Computed values

Ti2MgO4 (space group I41/a, tetragonal)
functional: r2SCAN+U
vib. free energy (50 K): 71 meV atom⁻¹
vib. free energy (100 K): 70 meV atom⁻¹
vib. free energy (200 K): 65 meV atom⁻¹
vib. free energy (298 K): 52 meV atom⁻¹
vib. free energy (600 K): -22 meV atom⁻¹
vib. free energy (1000 K): -175 meV atom⁻¹

Sn3Ni2Cu4Sb3 (space group R32, rhombohedral)
functional: PBEsol+DMFT
highest long-lived on-site d-electron moment in the paramagnetic (PM) phase: 0.040 μB
largest instantaneous d-shell magnetic moment: 0.944 μB
quasiparticle mass enhancement factor m*/mb: 1.074

Ni3Ir3CrV (space group P-6m2, hexagonal)
functional: MACE-MPA-0 (machine-learned potential)
frequency of the lowest Γ-point optical mode (negative values denote imaginary frequencies): 85.86 cm-1

Cr2BaRb2O8 (space group R-3m, rhombohedral), V_O, 6c site at fractional coordinates (0, 0, 0.33), growth optimized for forming this defect
functional: r2SCAN with HSE06 band edges
remark: further charges may be stable
formation energy at the VBM for charge state +2: -4.63 eV
formation energy at the VBM for charge state +1: -1.84 eV
formation energy at the VBM for charge state 0: 1.74 eV

Ba2Ca2Ag4AsP3 (space group Cm)
functional: GAM
remark: doubtful: the gap is so narrow that the bands may be inverted
reciprocal of the direction-averaged inverse hole effective mass: 0.107 m_e

Mo3ThCdO12 (space group P63/m, hexagonal)
functional: DFT (r2SCAN)
density ρ: 5.14 g/cm3
formation energy with respect to competing phases: -2 meV atom⁻¹
E_coh: 5.85 eV per atom

PbSiTeO6 (space group P-6c2, hexagonal)
functional: DFT-PBEsol
reciprocal of the direction-averaged inverse hole effective mass: 0.705 m_e
Voigt–Reuss–Hill shear modulus: 51.63 GPa
Hill-averaged Young's modulus: 135.5 GPa
elastic stiffness coefficient c11: 259.8 GPa
elastic stiffness coefficient c12: 126.4 GPa

P-3m1 SnS2(0001) on P63mc MgTe(10-10)
functional: r2SCAN+rVV10
interfacial work of separation: 0.157 J/m²
shortest nearest-neighbor distance across the interface: 2.79 Å
interface dipole potential step ΔV: -0.449 eV

MnBaLiS3 (space group P21/m, monoclinic)
functional: r2SCAN shifted to the HSE06 gap
theoretical E_onset − Eg: 0.13 eV
E_onset (direct absorption, α = 10/μm): 1.93 eV
optical absorption coefficient for vertical transitions at a wavelength of 589 nm: 10 per μm
ideal solar conversion efficiency of a 0.5 micron thick PV cell without phonon-assisted absorption: 28.4 %

AlBiSr2S5 (space group Cmc21, orthorhombic)
functional: DFT (r2SCAN)
powder SHG coefficient: 4.00 pm/V
maximum second-order NLO coefficient d for co-polarized fundamental and SH waves: 7.05 pm/V
Miller δ: 0.035 pm/V

HgZn7Se2Te4S2 (space group P1, triclinic)
functional: hybrid DFT (HSE06)
theoretical bandgap energy: 1.56 eV

Ti3SiB4 (space group P-6m2)
functional: DFT (r2SCAN)
E_form: -0.97 eV per atom

Ti3MoGe2 (space group P4/mmm)
functional: DFT-PBEsol
out-of-plane (c-axis) ρλ product: 12.26 10⁻¹⁶ Ω m²

C15H12Br2N2O3 (space group Cc, monoclinic), F_O, Wyckoff site 4a, x = 0.22, y = 0.09, z = 0.71
functional: r2SCAN+rVV10 with HSE06 band edges
unpaired electron count at charge +1: 0.00
unpaired electron count at charge 0: 1

Tl3AsS3 (space group R3m, rhombohedral)
functional: r2SCAN+rVV10
cV(298 K): 0.212 J/g·K

Ga2IrNiCa (space group I-4m2, tetragonal)
functional: DFT (r2SCAN)
ρ × λ (worst axis): 15.0 ×10⁻¹⁶ Ω m²

Ag2Mn3Rh (space group Pm, monoclinic)
functional: DFT-PBEsol
a-axis length: 4.631 Å
lattice parameter b: 4.509 Å
c lattice constant: 4.767 Å
density ρ: 9.220 g/cm3
nearest-neighbor distance averaged over all atoms: 2.644 Å
conventional unit-cell parameter β: 119.0 °

Pt3Ag2 (space group C2/m)
functional: DFT-PBEsol
cell volume per atom: 15.5 Å³ per atom

Al2BP2As (space group I-4m2), (100) surface, 3.6 Å film
functional: PBEsol+D3
theoretical bandgap energy: 1.56 eV

Cr5InSe8 (space group Cm, monoclinic)
functional: DFT (r2SCAN)
remark: has imaginary modes; without LO-TO splitting
ω_max(Γ): 297 cm-1

Ag3VO4 (space group Pmn21)
functional: DFT (r2SCAN)
theoretical bandgap energy: 1.06 eV

Ni2MnTi3(PO4)6 (space group R3)
functional: r2SCAN+U
magnetic moment: 0.00 Bohr magnetons per atom

Ti2FePdBi2 (space group I-42d)
functional: DFT (r2SCAN)
n(Ti 3d) per atom summed over filled states: 2.9
DOS-weighted average of E − E_VBM over occupied Ti 3d states: -1.98 eV
n(Fe 3d) per atom summed over filled states: 7.0
DOS-weighted average of E − E_VBM over occupied Fe 3d states: -2.27 eV
n(Pd 4d) per atom summed over filled states: 9.2
DOS-weighted average of E − E_VBM over occupied Pd 4d states: -4.38 eV

Ni3Bi/a-HfO2 stack
functional: r2SCAN with HSE06 band edges
remark: a learned potential made the glass; doubtful
hole Schottky barrier: 3.69 eV